formula & space group & case & theory & remark & cleavage energy [J/m2] \\
\hline
lanthanum triiodide & R-3, rhombohedral & 2D sheet, 2 layers & r²SCAN+D3(BJ) & - & 0.15 \\
stannous oxide & Pmn21, orthorhombic & 2D sheet, 2 layers & PET-OMAD-S+D3(BJ) (machine-learned potential) & - & 0.63 \\
BiSbSe3 & R3m, rhombohedral & 2D sheet, 2 layers & LDA & - & 0.29 \\
BiVC2 & P3m1, trigonal & 2D sheet, 1 layer & PBE+D3(BJ) & doubtful & 0.62 \\
In2SeS & R3m, rhombohedral & 2D sheet, 1 layer & PBE+D3(BJ) & - & 0.30 \\
HfTiAs2Br2 & Pm & sheet, 2 layers & MACE-MPA-0+D3(BJ) (machine-learned potential) & - & 0.52 \\
Sb2Se2Te & R-3m & sheet, 2 layers & r²SCAN+D4 & - & 0.27 \\
InSbTe3 & R3m & sheet, 2 layers & PBE+D3(BJ) & - & 0.48 \\
VS2 & P-3m1 & sheet, 2 layers & PBE+D3(BJ) & - & 0.65 \\
alpha-germanium(II) sulfide & - & 2D sheet, 3 layers & rev-vdW-DF2 & - & 0.52 \\
MoSeTe & Pmn21, orthorhombic & 2D sheet, 1 layer & r²SCAN+D3(BJ) & - & 0.36 \\
SnGeS4 & P2/m & sheet, 2 layers & r²SCAN+D3(BJ) & doubtful: it includes the strain energy of another functional's geometry & 0.29 \\